When Th4TiGe4MoN14 (Cm) is calculated with HSE06, the volume of the conventional unit cell is 678.7 Å³ and the number of atoms in the cell is 48.

When the cadmium zinc sulfide CdZn3S4 (P3m1) is calculated with PBEsol, the conventional cell volume is 164.5 Å³ and the number of formula units Z is 1.

When lead telluride (P6_3/mmc) is calculated with BLYP, the unit cell volume is 188.5 Å³, the number of atoms in the cell is 4 and the volume per atom is 47.12 Å³.

When the magnesium zinc selenide MgZn2Se3 (Imm2) is calculated with r2SCAN, the unit cell volume (12 atoms) is 286.7 Å³ and the volume per atom is 23.89 Å³.

When the zirconium gold aluminum silicide Zr3AuAl3Si2 (P-62m) is calculated with vdW-DF3-opt1, the volume of the unit cell (Z = 1) is 155.9 Å³ and the volume per atom is 17.32 Å³.

When the yttrium aluminum fluoride YAlF6 (R-3m) is calculated with r2SCAN, the unit cell volume (hexagonal axes, Z = 3) is 539.8 Å³.

When In2SbP (P-4m2) is calculated with r2SCAN, the cell volume is 120.9 Å³ and the number of atoms in the cell is 4.

When AuGeSb2 (I-42d) is calculated with r2SCAN+rVV10, the cell volume V is 462.2 Å³, the number of formula units Z is 4 and the volume per atom is 28.89 Å³.